Computed values

compound	symmetry	theory	result
Sr2Pt4In3Ga	P-4m2	r²SCAN	Sr 4d contribution to N(E_F) in states per eV per Sr atom 0.36; Pt 5d contribution to N(E_F) in states per eV per Pt atom 0.26; In 5s contribution to N(E_F) in states per eV per In atom 0.094; In 5p contribution to N(E_F) in states per eV per In atom 0.42; Ga 4s contribution to N(E_F) in states per eV per Ga atom 0.058; Ga 4p contribution to N(E_F) in states per eV per Ga atom 0.54
Ag₃PuF₈	No. 12	r2SCAN+U	Ag 4d contribution to N(E_F) in states per eV per Ag atom 1.33; Pu 6d contribution to N(E_F) in states per eV per Pu atom 0.024; Pu 5f contribution to N(E_F) in states per eV per Pu atom 0.089; F 2p contribution to N(E_F) in states per eV per F atom 0.17